C16H14BrNO2S2 (space group P-1) | r2SCAN+rVV10 | ΔE_hull: 296 meV per atom | cohesive energy per atom: 4.87 eV/atom | crystal density: 1.64 g/cm^3
BaCuSe2SmTe (space group Cmcm) | r2SCAN+rVV10 (remark: 4f levels left out) | ΔE_hull: 30 meV per atom | crystal density: 6.12 g/cm^3 | formation energy with SOC: -1.691 eV/atom
RbSb3Se5 (space group Pnma) | r2SCAN+rVV10 | ΔE_hull: 22 meV per atom | cohesive energy per atom: 3.03 eV/atom | crystal density: 5.09 g/cm^3 | formation energy with SOC: -0.501 eV/atom
HgCl (space group I4/mmm) | r2SCAN+rVV10 | ΔE_hull: 0.0 meV per atom | cohesive energy per atom: 1.77 eV/atom | crystal density: 7.32 g/cm^3 | formation energy with SOC: -0.729 eV/atom; vs experiment: cohesive energy = 631.21 kJ/mol for Hg2Cl2, or 1.6355 eV per atom (enthalpy of atomisation at 298 K), density = 7.15 g/cm³ (tetragonal, 293 K), formation enthalpy = -265.4 kJ/mol for Hg2Cl2 (calomel, 298.15 K)